## Ga4AlSb5 (I-4, no. 82)
PBEsol results
hole mass (harmonic mean over directions): 0.050 m_e
shear modulus (Hill average): 30.92 GPa
Young's modulus (Hill average): 77.51 GPa
elastic constant C11: 87.62 GPa
elastic constant C12: 31.57 GPa

## Na2MnI2Br2 (Cmmm, no. 65)
r²SCAN+U+rVV10 results
quadrupole coupling size (Mn): 2.92 MHz
highest NQR line (Mn): 0.862 MHz
field gradient Vzz (I): -10.0 ×10²¹ V/m²
field gradient's asymmetry (I): 0.34
quadrupole coupling size (I): 167 MHz
highest NQR line (I): 48.9 MHz

## YNiGa2 (Cmcm), (021) surface, ending in Y over Ga
r²SCAN results
work function: 3.58 eV

## Mg3Ga12Al (P4/mmm, no. 123)
r²SCAN results
colour CIELAB (L*): 96
colour CIELAB (a*): 0.00
colour CIELAB (b*): 0.00
colour CIELAB (C*): 0.00

## Ce2Fe12Co5 (R-3m)
r²SCAN with spin–orbit coupling results
orbital moments (spins along c, Ce): -0.279 μB
orbital moments (spins along a, Ce): -0.308 μB

## glassy WZrB (atomic ratio W:Zr:B = 51:13:36)
r²SCAN results
remark: a learned potential made the glass
density: 13.5 g/cm³

## La5Al4 (C2/m, no. 12)
r²SCAN results
mean Bader basin volume (La): 27.2 Å³
mean Bader basin volume (Al): 29.8 Å³

## film of Ti0.8Y0.2O1.9 on Si
dielectric-dependent PBE0 results
remark: a learned potential made the glass; this method failed its lab check
calculated insulator gap: 4.923 eV

## NiPd (Cmcm, no. 63)
r²SCAN with spin–orbit coupling results
spin magnetisation: 0.51 T

## Sr6Ca2N4Se (R3m, no. 160)
r²SCAN+D3(BJ)-ATM results
mean electron effective mass: 1.34 m_e

## FeCoPt2Ni4 (P-4m2, no. 115)
PBEsol results
volume: 11.8 Å³/atom

## ZnVAsO6 (P-31c, no. 163)
r²SCAN with spin–orbit coupling results
undoped Seebeck coefficient (900 K): -320 μV/K

## Mg2Au3Ga2 (C2/m, no. 12)
r²SCAN results
width of hyperbolic range: 0.00 eV
mean interband ε2 from 800 to 2500 nm: 39

## NbPd3(101) [I4/mmm] contact to NiWO4(120) [P2/c]
r²SCAN+rVV10 with HSE06 band edges results
remark: this method failed a lab check: a barrier's change between two metals on one substrate
electron barrier: 0.79 eV
hole barrier: 3.10 eV

## W5VN6 (P3m1, no. 156)
HSE06 results
density of states within about 0.4 eV of the Fermi level: 0.550 states/eV per atom

## NbRhAl (P63/mmc)
r²SCAN results
permittivity at 633 nm (ε1): -8.7
permittivity at 633 nm (ε2): 33

## wollastonite-type calcium metagermanate, holes
r²SCAN with spin–orbit coupling results
remark: The holes are so heavy that they may hop rather than move in bands, which the calculation assumes
highest power factor over relaxation time (300 K): 3.8 ×10¹⁰ W/(m K² s)
highest power factor over relaxation time (600 K): 4.8 ×10¹⁰ W/(m K² s)
highest power factor over relaxation time (900 K): 5.3 ×10¹⁰ W/(m K² s)

## Li4SeO5 (C2/c, no. 15)
r²SCAN results
remark: without LO-TO splitting
highest zone-center phonon frequency: 796 cm-1

## Ir3Cu (C2/m, no. 12)
r²SCAN results
nearest neighbours (Ir–Cu): 2.64 Å
nearest neighbours (Ir–Ir): 2.66 Å

## GaAl2As2Sb (I-4m2, no. 119)
r²SCAN results
lowest optical phonon at the zone centre (negative if imaginary): 68.45 cm⁻¹
mean lattice thermal conductivity at 300 K: 36.80 W/(m K)
lattice thermal conductivity across the c axis at 300 K: 39.95 W/(m K)
mean lattice thermal conductivity at 300 K with a single isotope of each element: 37.55 W/(m K)

## Sc2I3Br (C2/m)
r²SCAN+rVV10 results
hole mass (along b): 0.85 m_e
hole mass (along a): 6.2 m_e
hole mass (normal to the ab plane): 22 m_e

## Y2ZnS4 (Pnma, no. 62)
r²SCAN results
vibrational free energy (50 K): 36 meV/atom
vibrational free energy (100 K): 33 meV/atom
vibrational free energy (200 K): 16 meV/atom
vibrational free energy (298 K): -11 meV/atom
vibrational free energy (600 K): -136 meV/atom
vibrational free energy (1000 K): -361 meV/atom

## UO2F2 (R-3m), sheet, 2 layers
rVV10 results
cleavage energy: 0.26 J/m2

## MgTiIrAl (F-43m, no. 216), substitutional Ga impurity at the Al site (Ga_Al), under the most favorable growth conditions for the defect
r²SCAN with HSE06 band edges results
formation energy with Fermi level in mid gap: 0.03 eV

## 1T-HfTe2 (P-3m1)
rev-vdW-DF2 results
formation energy: -0.81 eV/atom

## CaRh2GaGe (I4mm, no. 107)
r²SCAN results
remark: metallic, and in good metals electrons carry most of the heat
electronic thermal conductivity by Wiedemann Franz at 300 K: 43 W/(m K)
bulk over shear modulus: 2.11
longitudinal sound speed: 4.92 km/s
transverse sound speed: 2.65 km/s
mean sound speed: 2.96 km/s
Debye temperature: 336 K
minimum lattice thermal conductivity: 0.83 W/(m K)

## paramelaconite (Cu4O3)
r²SCAN+U results
formation energy: -0.71 eV/atom

## KLiI2 (Cmcm, no. 63)
r²SCAN+rVV10 results
formation energy: -1.52 eV/atom

## BaCr2(P2O7)2 (P-1, no. 2)
r²SCAN+U results
mean electron effective mass: 3.70 m_e

## La4Ag3O4S4 (I-42m)
r²SCAN results
plasma frequency: 1.35 eV
rms Fermi velocity: 1.88 ×10⁵ m/s
resistivity times mean free path: 52.8 ×10⁻¹⁶ Ω m²
lowest plasma frequency: 0.68 eV
highest plasma frequency: 1.58 eV
resistivity times mean free path along best axis: 38.7 ×10⁻¹⁶ Ω m²

## Hf6IrSb2 (P-62m, no. 189), Ir-193 Moessbauer spectrometry
r²SCAN results
isomer shift against Ir metal (Ir): 2.52 mm/s

## BaAu2VSe4 (I222, no. 23), antiferromagnetic order between adjacent (110) planes
r²SCAN results
remark: doubtful: it includes the strain energy of another functional's geometry
energy relative to the ferromagnetic start: -5.80 meV per V atom